Simulation summary

The DFT code (rVV10) predicts that Cu on Al in OFF-type silica with 2 Ge has a BE of CO of 144 kJ/mol, a BE of N<sub>2</sub> of 77.4 kJ/mol, a BE of CO<sub>2</sub> of 44.2 kJ/mol and a PLD of 6.0 Å.